First-principles data

We ran r2SCAN meta-GGA on Cu4Ca2AsP3 (P-4m2) and found that its mean net atomic charge of Ca from Bader analysis is 1.43 e, its mean net atomic charge of Cu from Bader analysis is 0.10 e, its mean net atomic charge of As from Bader analysis is -0.42 e and its mean net atomic charge of P from Bader analysis is -0.96 e. We ran r2SCAN meta-GGA on CaPtGeSi (Cmcm) and found that its shear modulus is 35.7 GPa, its modulus of elasticity is 95.4 GPa, its Poisson ratio is 0.33, its crystal density is 7.20 g/cc, its bulk modulus of elasticity is 94.1 GPa and its A^U is 0.35. When IrRh2La6Te3 (C2/m) is calculated with r²SCAN+rVV10, the reflection dip wavelength λ_dip is 690 nm and the reflectance R(λ_dip) is 31 %. We ran r2SCAN meta-GGA on CaPtAl2 (Cmcm) and found that its interband imaginary permittivity ε″ at 0.5 eV is 58, its interband imaginary permittivity ε″ at 0.75 eV is 42, its interband imaginary permittivity ε″ at 1 eV is 22, its interband imaginary permittivity ε″ at 1.25 eV is 18, its interband imaginary permittivity ε″ at 1.5 eV is 18 and its interband imaginary permittivity ε″ at 2 eV is 9.8. When AlGa2Sr3 (P21/c) is calculated with r2SCAN meta-GGA, the average Bader volume per Sr atom is 23.5 Å³, the average Bader volume per Ga atom is 40.2 Å³ and the average Bader volume per Al atom is 31.1 Å³. We ran r²SCAN+rVV10 with HSE06 band edges on W in an interstitial position in rhombohedral antimony telluride (R-3m) (in the growth that favours it most) (remark: further charges may be stable) and found that its defect formation energy at mid-gap is 3.06 eV. We ran r2SCAN meta-GGA on SnAu2Ag5 (Pbam) and found that its ΔEf is -0.04 eV atom⁻¹. We ran r²SCAN+rVV10 on C3H6K2N10O4 (P-1) and found that its nitrogen 2p occupation number per atom is 3.2, its barycentre of the filled part of the N 2p band referenced to the valence band edge Ev is -4.80 eV, its hydrogen 1s occupation number per atom is 0.4 and its barycentre of the filled part of the H 1s band referenced to the valence band edge Ev is -7.32 eV. When AlGa2Pt4Sr (R-3m) is calculated with r2SCAN meta-GGA, the resistivity × MFP, worst axis is 33.2 ×10⁻¹⁶ Ω m². We ran r²SCAN with HSE06 band edges on Er replacing Li in LiZn(CO3)(OH) (Pmn21) (remark: further charges may be stable) and found that its number of unpaired spins in the +2 charge state (4f electrons not counted) is 0.00, its number of unpaired spins in the +1 charge state (4f electrons not counted) is 1 and its number of unpaired spins in the 0 charge state (4f electrons not counted) is 0.00. When free carriers (electrons) in BiOS (I4/mmm) is calculated with HSE06 + spin-orbit coupling, the maximum PF/τ at 300 K is 3.7 ×10¹⁰ W/(m K² s), the maximum PF/τ at 600 K is 9.3 ×10¹⁰ W/(m K² s) and the maximum PF/τ at 900 K is 16 ×10¹⁰ W/(m K² s). When V2ZnK2O7 (P-421m) is calculated with r²SCAN+U, the total magnetic moment per atom is 0.00 Bohr magnetons per atom. When SrZnS2O8 (R-3) is calculated with r2SCAN meta-GGA, the distance to the convex hull is 24 meV per atom, the cohesive energy is 4.63 eV atom⁻¹ and the crystal density is 4.07 g/cc. We ran r2SCAN meta-GGA on ZnCoGd2As2O2 (P-4m2) and found that its ΔE to next VB (same spin) is 0.27 eV. When V5O9B (Cmc21) is calculated with r²SCAN+U, the effective mass of holes in the b direction is 10 m_0, the hole eff. mass (a direction) is 15 m_0 and the effective mass of holes in the c direction is 15 m_0. We ran rVV10 on Ti3SeO5 (P31m) (remark: without LO-TO splitting) and found that its maximum zone-center phonon frequency (no LO-TO splitting) is 600 1/cm.